First-principles data

[PET-OMAD-S (machine-learned potential)] orthorhombic CrWN2 (Pmm2, no. 25): unit cell volume (4 atoms) = 36.20 Å³
[DFT-r2SCAN] Ca3Al2Ge3O12 garnet: volume of the conventional unit cell (Z = 8) = 1779 Å³
[DFT (LDA)] rhombohedral Sc2InAlO6 (R3, no. 146): unit cell volume (hexagonal axes) = 321.4 Å³, number of formula units Z = 3, volume per atom = 10.71 Å³
[DFT-PBE] orthorhombic SnSi2O6 (C222, no. 21): unit cell volume (Z = 2) = 298.0 Å³